First-principles data

A-site-ordered perovskite LuCu₃Fe₄O₁₂ was studied in r2SCAN+U, where its nearest neighbours (Cu–O) equals 1.87 Å, its nearest neighbours (Fe–O) equals 1.99 Å and its nearest neighbours (Lu–O) equals 2.56 Å.
La₈In₂Bi in C2/m, #12 was studied in r2SCAN, where its quadrupole coupling size (Bi) equals 96.6 MHz and its highest NQR line (Bi) equals 15.0 MHz.
Within r2SCAN, MgGa2Al2 in C2/c is found to have a resistivity times mean free path along worst axis of 11.1 ×10⁻¹⁶ Ω m².
ordered Cs₀.₆Na₀.₄I₀.₆Cl₀.₄ in I4/mmm, #139 was studied in r2SCAN+rVV10, where its energy above hull equals 70 meV/atom, its cohesive energy equals 3.03 eV/atom, its density equals 3.54 g/cm³ and its formation energy with spin-orbit coupling equals -1.863 eV/atom.
Ca₃Zn₂Al₄ in C2/m, #12 was studied in r2SCAN, where its permittivity at 633 nm (ε1) equals -9.0 and its permittivity at 633 nm (ε2) equals 22.
A neutral vacant tellurium site in Mg₃MnTe₄ in P4̄m2, #115 (site 2g at 0 0.5 0.13, Te-rich) was studied in r2SCAN+rVV10, where its unrelaxed formation energy equals 4.47 eV and its change of net moment equals 0.0 μB.
Within r2SCAN, La₂O₂(O₂) in C2/m, #12 is found to have an elastic constant (C44) of 52.2 GPa, an elastic constant (C55) of 69.9 GPa, an elastic constant (C66) of 57.9 GPa, an elastic constant (C15) of 2.9 GPa, an elastic constant (C25) of 4.3 GPa and an elastic constant (C35) of 22.3 GPa.
beryllium hydride (BeH₂) in I4̄2d, #122 (-3.6% uniaxial strain along [100], other dimensions held) was studied in RS-DDH, where its calculated band gap equals 6.76 eV.
Within r2SCAN+rVV10 with HSE06 band edges, silicon at the aluminum position in AuAlTe₂ in Ibam, #72 is found to have a zero phonon line (hole capture at charge 0) of 1.18 eV, a relaxation energy (hole capture at charge 0) of 0.25 eV, a mean phonon energy (hole capture at charge 0) of 16 meV, a lower bound on the Huang Rhys factor (hole capture at charge 0) of 16.0, a classical barrier to nonradiative capture (hole capture at charge 0) of 0.84 eV and an emission peak if radiative (hole capture at charge 0) of 0.92 eV.
Within MACE-MPA-0 (machine-learned potential), ordered In₀.₂Al₀.₈P₀.₈As₀.₂ in R3m, #160 is found to have an energy of formation of -0.50 eV/atom.
KAg₂FeV₂O₈ in P3̄, #147 was studied in PBEsol+DMFT (remark: not the ground state), where its largest lasting moment of a d shell in the paramagnet equals 4.655 μB and its largest instantaneous moment of a d shell equals 4.691 μB.
Within r2SCAN, La₃Ag₄Si₄ in Immm, #71 is found to have a field gradient Vzz (Ag) of -3.90 ×10²¹ V/m² and a field gradient's asymmetry (Ag) of 0.38.
Within SevenNet-l3i5 (machine-learned potential), Cd2Ge2PAs3 in C2 is found to have a volume of 25.5 Å³/atom.
Within r2SCAN+U, Ba₂Ni₃F₁₀ in C2/m, #12 (at 300 K) is found to have a lattice thermal conductivity of 1.5 W/(m K), an isotopically pure lattice thermal conductivity of 1.5 W/(m K), a lattice thermal conductivity in 100 nm grains of 1.3 W/(m K), a lattice thermal diffusivity of 0.55 mm²/s, an isochoric heat capacity of 2.71 MJ/(m³ K) and a heat capacity weighted anharmonic linewidth percent of frequency of 4.4.
Within r2SCAN, Ba₂Al₇Si in P4̄m2, #115 is found to have an interband ε2 (3 eV) of 17 and an interband ε2 (5 eV) of 4.4.
Nb₃VAu₂ in P1, #1 was studied in SevenNet-l3i5 (machine-learned potential) (remark: doubtful: it relaxed to a cell whose proportions differ from the given one's by over 8%), where its volume equals 17.3 Å³/atom.
Within r2SCAN, a (011)-oriented Y₃Ag₃Ga₈ surface in Immm, #71 (Ga-terminated, with YAg beneath and, on the other side, Ga-terminated, with Ga and Y beneath) is found to have a mean surface energy of 1.08 J/m² and a mean tensile surface stress averaged over directions of 1.5 N/m.
ordered K₀.₅Na₀.₅ZrO₃ in Cm, #8 was studied in r2SCAN+D3(BJ), where its highest zone-centre vibration of the computed cell equals 960.4 cm⁻¹.
Within r2SCAN+U, K₃CdNi₂F₉ in P3̄m1, #164 is found to have an energy above hull of 11 meV/atom and a density of 4.06 g/cm³.
the F4̄3m VFeSb(110)/Pnma MoO₃(100) heterojunction was studied in r2SCAN+rVV10 with HSE06 band edges, where its valence offset (film less substrate) equals 2.21 eV and its conduction offset (film less substrate) equals 0.454 eV.
Within r2SCAN with the coupling to phonons, NaAu₄In₂ in I4/mcm, #140 is found to have a Sommerfeld coefficient γ in r2SCAN of 8.32 mJ/(mol K²).
Within r2SCAN+rVV10, MnWSiS6 in I222 is found to have a largest atomic moment of 4.00 μB, a magnetisation of 0.00 T and a lead of parallel spins over the best other order of -6 meV per magnetic atom.
ordered Hf₂.₅Ti₀.₅Fe₂ in P4/mmm, #123 was studied in r2SCAN, where its electrons per atom (filled shells, Hf 5d) equals 3.2, its band centre from the Fermi level (filled shells, Hf 5d) equals -2.23 eV, its electrons per atom (filled shells, Ti 3d) equals 2.9, its band centre from the Fermi level (filled shells, Ti 3d) equals -1.13 eV, its electrons per atom (filled shells, Fe 3d) equals 6.9 and its band centre from the Fermi level (filled shells, Fe 3d) equals -1.65 eV.
Within r2SCAN, Ti₃VIn₂N₂ in P3m1, #156 is found to have a nearest neighbours (V–N) of 2.06 Å, a nearest neighbours (Ti–N) of 2.07 Å, a nearest neighbours (V–In) of 2.91 Å and a nearest neighbours (Ti–In) of 2.97 Å.
Te₇S in P3₂21, #154 (temperature: 600, bands: hse06, carriers: electrons, doping: 19) was studied in perturbation theory (r2SCAN), where its electronic permittivity, as AMSET was given it equals 27.0.
Within r2SCAN, Cu₂MgSiSeS₃ in Cm, #8 (remark: signs depend on the cell's orientation) is found to have a second-harmonic coefficient (d33) of 3.80 pm/V, a second-harmonic coefficient (d31) of 2.23 pm/V, a second-harmonic coefficient (d32) of -1.89 pm/V, a second-harmonic coefficient (d13) of 1.20 pm/V, a second-harmonic coefficient (d12) of 0.60 pm/V and a second-harmonic coefficient (d11) of 0.40 pm/V.
The XPS Fe 2p signal of Fe₂Al₃Si in Fd3̄m, #227 (reference: LaFePO, in space group 129) was studied in r2SCAN, where its binding energy from the Fermi level equals 706.90 eV, its binding energy shift equals 0.10 eV, its initial state part of the shift equals 0.11 eV and its screening part of the shift equals -0.01 eV.
Within r2SCAN, Ba₂Au₁₅In₂ in R3̄m, #166 is found to have an electrons per atom (filled shells, Ba 5p) of 6.0, a band centre from the Fermi level (filled shells, Ba 5p) of -13.70 eV, an electrons per atom (filled shells, Au 5d) of 9.8, a band centre from the Fermi level (filled shells, Au 5d) of -4.48 eV, an electrons per atom (filled shells, In 5s) of 1.5 and a band centre from the Fermi level (filled shells, In 5s) of -5.27 eV.
Within r2SCAN, YNi₄In in Cmmm, #65 is found to have a plasma frequency of 3.99 eV, a rms Fermi velocity of 3.81 ×10⁵ m/s, a resistivity times mean free path of 12.6 ×10⁻¹⁶ Ω m², a lowest plasma frequency of 3.96 eV, a highest plasma frequency of 4.03 eV and a resistivity times mean free path along best axis of 11.9 ×10⁻¹⁶ Ω m².
Within r2SCAN+U, Cs₂CoNpO₆ in I4/mmm, #139 is found to have an energy above hull of 134 meV/atom, a density of 6.23 g/cm³ and a formation energy with spin-orbit coupling of -2.160 eV/atom.
Within r2SCAN+rVV10, F4̄3m CdTe(110) deposited on P6₃/mmc BaAgSb(101̄2) is found to have a work of separation of 0.873 J/m², a shortest distance across of 2.79 Å and an interface dipole of 1.18 eV.
Within GAM, ScCuSe₂ in P4̄2₁m, #113 is found to have a bulk modulus of 53 GPa.